{"formula": "zirconium carbide (100) on silver oxide (100)", "xc": "r2SCAN+rVV10", "minimum atom–atom distance between film and substrate [Å]": 2.08}
{"formula": "Ta4MoRh", "sg": "P4/mmm", "xc": "r2SCAN", "interband contribution to ε2 at 0.5 eV": 67, "interband contribution to ε2 at 0.75 eV": 59, "interband contribution to ε2 at 1 eV": 46, "interband contribution to ε2 at 1.25 eV": 44, "interband contribution to ε2 at 1.5 eV": 37, "interband contribution to ε2 at 2 eV": 27}